[r²SCAN+rVV10] URb2S2Br2 (I4/mmm, No. 139): energy above the ground-state hull = 72 meV/atom, cohesive energy = 4.23 eV per atom, D_calc = 4.38 g/cm³
[DFT (r2SCAN)] SrEuCN2I2 (Cm, No. 8): energy above the ground-state hull = 1 meV/atom, cohesive energy = 4.76 eV per atom, D_calc = 4.35 g/cm³, DFT+SOC formation energy = -1.366 eV per atom
[r²SCAN+rVV10] InLaNa2Cl6 (R3, No. 146): energy above the ground-state hull = 74 meV/atom, cohesive energy = 3.84 eV per atom, D_calc = 2.99 g/cm³
[r²SCAN+rVV10] C6H8BrNO (P21/c): energy above the ground-state hull = 165 meV/atom, cohesive energy = 4.63 eV per atom, D_calc = 1.77 g/cm³